[r2SCAN+rVV10] Eu₂SnS₄ (space group Pbam, #55): unscreened plasma frequency = 1.21 eV, root mean square (RMS) electron velocity on the Fermi surface = 1.46 ×10⁵ m/s, λ × ρ0 = 75.4 ×10⁻¹⁶ Ω m², minimum plasma frequency = 0.98 eV, largest principal plasma frequency = 1.32 eV, ρλ along the most favorable axis = 51.8 ×10⁻¹⁶ Ω m²
[r2SCAN+rVV10] Y₂Te₅O₁₃ (space group P-1, #2): electron effective mass along an axis tilted 13 degrees from [01−1] = 0.89 mₑ, conduction-band effective mass at 22° from the a axis = 1.5 mₑ, electron effective mass along an axis tilted 21 degrees from [1−1−1] = 2.1 mₑ
[r2SCAN] barium calcium tungstate (space group I4/m, #87), at 300 K: frequency at which the normalised accumulated lattice thermal conductivity reaches 50% = 107 1/cm, frequency at which the normalised accumulated lattice thermal conductivity reaches 90% = 352 1/cm
[PET-OMat-S (machine-learned potential)] zinc titanium nitride (space group I-42d, #122): C44 = 76.92 GPa, Poisson's ratio νH in the Hill approximation = 0.334, aggregate compressional wave velocity VP = 6.910 km/s, polycrystalline shear wave velocity = 3.451 km/s, Debye temperature from elastic constants = 499.4 K
[r2SCAN] silver fluoride (space group P6₃/mcm, #193): mean atoms-in-molecules (AIM) basin volume for Ag = 17.5 Å3, mean atoms-in-molecules (AIM) basin volume for F = 14.1 Å3
[r2SCAN] WZ aluminum arsenide, at 300 K: cubic anharmonicity of the forces at classical thermal amplitudes as a percentage of the harmonic term = 16, % of heat-carrying phonon scattering from 4ph processes = 20, coherence contribution to lattice thermal conductivity in percent = 0.00
[r2SCAN with the coupling to phonons] AgIr₃O₈ (space group C2/m, #12): electronic specific heat coefficient γ calculated with r2SCAN = 13.86 mJ/(mol K²)
[r2SCAN] orthorhombic NaTaO3 (space group Pnma), at 600 K: frequency at 50% cumulative lattice thermal conductivity for 100 nm grains = 95 1/cm, frequency at 90% cumulative lattice thermal conductivity for 100 nm grains = 379 1/cm